Simulation summary

Formula	Space group	Method	Remark	Result
rhombohedral Ir2NiPt2	R-3m, rhombohedral	optPBE-vdW	-	unit cell volume (hexagonal axes) 218.5 Å³; number of formula units Z 3; volume per atom 14.57 Å³
tetragonal TcCl4 (technetium tetrachloride)	I4/mmm, tetragonal	r2SCAN+rVV10	-	unit cell volume 234.7 Å³; number of atoms in the cell 10
cubic MgMnCuPt	F-43m, cubic	MACE-MPA-0 (machine-learned potential)	not the ground state	unit cell volume 237.8 Å³; number of atoms in the cell 16
Ta2CrCo3	R-3m	r2SCAN meta-GGA	doubtful: the cells may be in different spin or electronic states, so their differences needn't come from the stated change	volume of the conventional unit cell (hexagonal axes, Z = 3) 227.4 Å³
tetragonal LuNi2B2C (lutetium nickel borocarbide)	I4/mmm, tetragonal	PW91	-	conventional cell volume 127.2 Å³; number of atoms in the cell 12; volume per atom 10.60 Å³
tetragonal ordered Fe3Ge0.5Si0.5	P4/mmm, tetragonal	r2SCAN meta-GGA	-	unit cell volume (8 atoms) 93.12 Å³
SrRuOF4	C2/c	r2SCAN meta-GGA	-	volume of the conventional unit cell (28 atoms) 440.2 Å³
cubic Co7Pt	Fm-3m, cubic	r2SCAN meta-GGA	-	volume of the conventional unit cell (32 atoms) 370.2 Å³; volume per atom 11.57 Å³